DFT results

Task: estimate the r2SCAN meta-GGA result for Y4Ni3Ga16 (P4/mmm).
Answer: number of 4p electrons per gallium atom in filled states 2.1 and occupied Ga 4p band centre relative to EF -3.81 eV

Q: What does r2SCAN meta-GGA give for Gd3NiGa5 (P-62m)?
A: The number of 5d electrons per gadolinium atom in filled states is 2.2, the occupied Gd 5d band centre relative to EF is -2.36 eV, the number of 4f electrons per gadolinium atom in filled states is 7.0, the occupied Gd 4f band centre relative to EF is -5.17 eV, the number of 3d electrons per nickel atom in filled states is 8.8 and the occupied Ni 3d band centre relative to EF is -2.07 eV.

Q: What does r2SCAN+rVV10 give for BaAgInTe3 (P21/m)?
A: The number of 4d electrons per silver atom in filled states is 9.9, the silver 4d band centre (filled states only, valence band top at zero) is -4.27 eV, the number of 5p electrons per barium atom in filled states is 6.0, the barium 5p band centre (filled states only, valence band top at zero) is -13.54 eV, the number of 5s electrons per indium atom in filled states is 1.1 and the indium 5s band centre (filled states only, valence band top at zero) is -5.92 eV.

Q: What does r2SCAN meta-GGA give for Ca3Ge2 (P4/mbm)?
A: The number of 4s electrons per germanium atom in filled states is 1.7, the occupied Ge 4s band centre relative to EF is -7.92 eV, the number of 4p electrons per germanium atom in filled states is 3.9 and the occupied Ge 4p band centre relative to EF is -1.70 eV.

Q: What does r2SCAN meta-GGA give for TiFeRuGa (I-4m2)?
A: The number of 3d electrons per titanium atom in filled states is 2.8, the occupied Ti 3d band centre relative to EF is -2.19 eV, the number of 3d electrons per iron atom in filled states is 6.8, the occupied Fe 3d band centre relative to EF is -2.09 eV, the number of 4d electrons per ruthenium atom in filled states is 7.5 and the occupied Ru 4d band centre relative to EF is -2.57 eV.

Q: What does r2SCAN meta-GGA give for LaC6N9 (Cmcm)?
A: The number of 5d electrons per lanthanum atom in filled states is 1.2, the lanthanum 5d band centre (filled states only, valence band top at zero) is -4.00 eV, the number of 4f electrons per lanthanum atom in filled states is 0.2, the lanthanum 4f band centre (filled states only, valence band top at zero) is -2.89 eV, the number of 2p electrons per carbon atom in filled states is 2.1 and the carbon 2p band centre (filled states only, valence band top at zero) is -4.48 eV.

Q: What does r2SCAN meta-GGA give for Fr2MnFe(CN)6 (Fm-3m)?
A: The number of 2p electrons per nitrogen atom in filled states is 3.8 and the nitrogen 2p band centre (filled states only, valence band top at zero) is -4.51 eV.

Q: What does r2SCAN+rVV10 give for Ba2YScS5 (Cmc2_1)?
A: The number of 5p electrons per barium atom in filled states is 6.0, the barium 5p band centre (filled states only, valence band top at zero) is -11.75 eV, the number of 4d electrons per yttrium atom in filled states is 1.8, the number of 3d electrons per scandium atom in filled states is 1.6, the number of 3p electrons per sulfur atom in filled states is 5.1 and the sulfur 3p band centre (filled states only, valence band top at zero) is -1.65 eV.

Task: estimate the r2SCAN+U+rVV10 result for Cs2VCl5F (I4mm).
Answer: number of 5p electrons per cesium atom in filled states 6.0, cesium 5p band centre (filled states only, valence band top at zero) -6.09 eV, number of 3d electrons per vanadium atom in filled states 3.0, vanadium 3d band centre (filled states only, valence band top at zero) -2.68 eV, number of 3p electrons per chlorine atom in filled states 5.5 and chlorine 3p band centre (filled states only, valence band top at zero) -1.63 eV

Q: What does r2SCAN+rVV10 give for C2H10F7N2Ta (C2/c)?
A: The number of 2p electrons per nitrogen atom in filled states is 4.1, the nitrogen 2p band centre (filled states only, valence band top at zero) is -5.44 eV, the number of 1s electrons per hydrogen atom in filled states is 0.6, the hydrogen 1s band centre (filled states only, valence band top at zero) is -4.82 eV, the number of 5d electrons per tantalum atom in filled states is 2.0 and the tantalum 5d band centre (filled states only, valence band top at zero) is -3.58 eV.

Q: What does r2SCAN meta-GGA give for LaCl2F (C2/c)?
A: The number of 2p electrons per fluorine atom in filled states is 5.4 and the fluorine 2p band centre (filled states only, valence band top at zero) is -3.11 eV.

Task: estimate the r2SCAN meta-GGA result for WCoSi (Pnma).
Answer: number of 5d electrons per tungsten atom in filled states 5.1, occupied W 5d band centre relative to EF -3.47 eV, number of 3d electrons per cobalt atom in filled states 8.0, occupied Co 3d band centre relative to EF -2.42 eV, number of 3p electrons per silicon atom in filled states 3.0 and occupied Si 3p band centre relative to EF -4.95 eV

Q: What does r2SCAN+U give for SrBi4Fe5O15 (P1)?
A: The number of 6s electrons per bismuth atom in filled states is 1.7, the bismuth 6s band centre (filled states only, valence band top at zero) is -8.36 eV, the number of 6p electrons per bismuth atom in filled states is 1.4, the bismuth 6p band centre (filled states only, valence band top at zero) is -3.40 eV, the number of 3d electrons per iron atom in filled states is 5.7 and the iron 3d band centre (filled states only, valence band top at zero) is -5.29 eV.

Q: What does r2SCAN meta-GGA give for Eu2MgIrO6 (P2_1/c)?
A: The number of 5d electrons per europium atom in filled states is 1.1, the occupied Eu 5d band centre relative to EF is -4.33 eV, the number of 4f electrons per europium atom in filled states is 6.4, the occupied Eu 4f band centre relative to EF is -0.84 eV, the number of 5d electrons per iridium atom in filled states is 6.5 and the occupied Ir 5d band centre relative to EF is -4.28 eV.

Q: What does r2SCAN+rVV10 give for C12H14N4O6 (P-1)?
A: The number of 2p electrons per nitrogen atom in filled states is 3.3 and the nitrogen 2p band centre (filled states only, valence band top at zero) is -5.54 eV.

Task: estimate the r2SCAN meta-GGA result for CaInTaO5 (C2/c).
Answer: number of 5s electrons per indium atom in filled states 0.5, indium 5s band centre (filled states only, valence band top at zero) -4.96 eV, number of 5p electrons per indium atom in filled states 0.7, indium 5p band centre (filled states only, valence band top at zero) -2.94 eV, number of 5d electrons per tantalum atom in filled states 2.3 and tantalum 5d band centre (filled states only, valence band top at zero) -3.54 eV

Task: estimate the r2SCAN meta-GGA result for ordered Hf0.25Ti0.75Pd3 (P4/mmm).
Answer: number of 5d electrons per hafnium atom in filled states 2.7, occupied Hf 5d band centre relative to EF -3.99 eV, number of 3d electrons per titanium atom in filled states 2.7, occupied Ti 3d band centre relative to EF -3.12 eV, number of 4d electrons per palladium atom in filled states 9.3 and occupied Pd 4d band centre relative to EF -3.89 eV

Q: What does r2SCAN meta-GGA give for LaAu4 (I4/mmm)?
A: The number of 5d electrons per lanthanum atom in filled states is 2.2, the occupied La 5d band centre relative to EF is -3.14 eV, the number of 4f electrons per lanthanum atom in filled states is 0.2, the occupied La 4f band centre relative to EF is -2.77 eV, the number of 5d electrons per gold atom in filled states is 9.7 and the occupied Au 5d band centre relative to EF is -4.39 eV.

Task: estimate the r2SCAN+rVV10 result for Y3Bi2Te (P-3m1).
Answer: number of 4d electrons per yttrium atom in filled states 2.0, number of 6s electrons per bismuth atom in filled states 1.6, occupied Bi 6s band centre relative to EF -11.41 eV, number of 6p electrons per bismuth atom in filled states 3.9, occupied Bi 6p band centre relative to EF -2.86 eV and number of 5s electrons per tellurium atom in filled states 1.6

Q: What does r2SCAN+rVV10 give for NaAg2GeF8 (P2/m)?
A: The number of 2p electrons per fluorine atom in filled states is 5.6 and the fluorine 2p band centre (filled states only, valence band top at zero) is -4.09 eV.

Q: What does r2SCAN meta-GGA give for K2(H6TeO6)(NO3)2·2H2O (P2_1/c)?
A: The number of 3p electrons per potassium atom in filled states is 6.0, the potassium 3p band centre (filled states only, valence band top at zero) is -10.84 eV, the number of 2p electrons per nitrogen atom in filled states is 1.8, the nitrogen 2p band centre (filled states only, valence band top at zero) is -7.53 eV, the number of 1s electrons per hydrogen atom in filled states is 0.3 and the hydrogen 1s band centre (filled states only, valence band top at zero) is -6.66 eV.

Task: estimate the r2SCAN+rVV10 result for NH4Zn(HPO4)(H2PO4) (P2_1/c).
Answer: number of 3p electrons per phosphorus atom in filled states 1.1, phosphorus 3p band centre (filled states only, valence band top at zero) -5.13 eV, number of 2p electrons per oxygen atom in filled states 5.1 and oxygen 2p band centre (filled states only, valence band top at zero) -2.88 eV

Q: What does r2SCAN+U give for Bi2ScCrO6 (P2_1/c)?
A: The number of 3d electrons per chromium atom in filled states is 4.1, the chromium 3d band centre (filled states only, valence band top at zero) is -2.31 eV, the number of 2p electrons per oxygen atom in filled states is 5.0 and the oxygen 2p band centre (filled states only, valence band top at zero) is -3.24 eV.

Task: estimate the r2SCAN meta-GGA result for Ti5GaSb3 (P6_3/mcm).
Answer: number of 3d electrons per titanium atom in filled states 3.1, occupied Ti 3d band centre relative to EF -1.84 eV, number of 4s electrons per gallium atom in filled states 1.2, occupied Ga 4s band centre relative to EF -7.02 eV, number of 4p electrons per gallium atom in filled states 2.4 and occupied Ga 4p band centre relative to EF -3.42 eV

Task: estimate the r2SCAN meta-GGA result for LaPtAu (Pmma).
Answer: number of 5d electrons per gold atom in filled states 9.6 and occupied Au 5d band centre relative to EF -4.55 eV

Task: estimate the r2SCAN meta-GGA result for MgTi5Ir6 (Immm).
Answer: number of 3d electrons per titanium atom in filled states 2.8, occupied Ti 3d band centre relative to EF -3.16 eV, number of 5d electrons per iridium atom in filled states 8.0 and occupied Ir 5d band centre relative to EF -3.67 eV

Q: What does r2SCAN+U+rVV10 give for manganese(II) bromide (R-3m)?
A: The number of 3d electrons per manganese atom in filled states is 5.2, the manganese 3d band centre (filled states only, valence band top at zero) is -3.29 eV, the number of 4p electrons per bromine atom in filled states is 5.6 and the bromine 4p band centre (filled states only, valence band top at zero) is -2.26 eV.

Q: What does r2SCAN meta-GGA give for La4Ti3O12 (P-1)?
A: The number of 5d electrons per lanthanum atom in filled states is 1.1, the lanthanum 5d band centre (filled states only, valence band top at zero) is -2.28 eV, the number of 4f electrons per lanthanum atom in filled states is 0.2, the lanthanum 4f band centre (filled states only, valence band top at zero) is -1.32 eV, the number of 3d electrons per titanium atom in filled states is 2.0 and the titanium 3d band centre (filled states only, valence band top at zero) is -2.65 eV.

Task: estimate the r2SCAN meta-GGA result for K3Na3N2O8 (Pbcn).
Answer: number of 3p electrons per potassium atom in filled states 6.0, potassium 3p band centre (filled states only, valence band top at zero) -12.53 eV, number of 2p electrons per nitrogen atom in filled states 1.6, nitrogen 2p band centre (filled states only, valence band top at zero) -7.19 eV, number of 2p electrons per oxygen atom in filled states 4.8 and oxygen 2p band centre (filled states only, valence band top at zero) -2.19 eV

Q: What does r2SCAN meta-GGA give for Sc3ZrAl8 (R3m)?
A: The number of 3d electrons per scandium atom in filled states is 1.9, the occupied Sc 3d band centre relative to EF is -1.45 eV, the number of 4d electrons per zirconium atom in filled states is 3.2, the occupied Zr 4d band centre relative to EF is -1.61 eV, the number of 3p electrons per aluminum atom in filled states is 2.4 and the occupied Al 3p band centre relative to EF is -3.47 eV.

Q: What does r2SCAN+rVV10 give for (C6H10O4N2)Cl2 (P-1)?
A: The number of 2p electrons per nitrogen atom in filled states is 3.8, the nitrogen 2p band centre (filled states only, valence band top at zero) is -8.91 eV, the number of 3p electrons per chlorine atom in filled states is 5.6 and the chlorine 3p band centre (filled states only, valence band top at zero) is -2.56 eV.

Task: estimate the r2SCAN meta-GGA result for EuAl2Si2 (P-3m1).
Answer: number of 5d electrons per europium atom in filled states 1.7, occupied Eu 5d band centre relative to EF -3.18 eV, number of 4f electrons per europium atom in filled states 6.8, occupied Eu 4f band centre relative to EF -0.31 eV, number of 3p electrons per aluminum atom in filled states 1.9 and occupied Al 3p band centre relative to EF -4.41 eV